Simulation summary

At the r2SCAN level, orthorhombic Sr2Sb2O7 (Imma) (T = 600 K) shows a third-order force as a percentage of the second-order force for classical thermal displacements of 20, a four-phonon scattering as a percentage of all scattering of heat-carrying phonons of 22 and a percent of lattice heat conduction due to interband phonon tunneling of 32.